Ga$_{5}$As$_{3}$Se$_{3}$ [Pmm2]
functional: r2SCAN+rVV10
average on-site force constant of Ga: 158 N/m
average on-site force constant of As: 192 N/m
average on-site force constant of Se: 126 N/m

Y$_{3}$Mg$_{7}$ [C2/m]
functional: r2SCAN
energy width ΔE of the hyperbolic window: 0.00 eV
average interband contribution to Im(ε) in the 800–2500 nm range: 37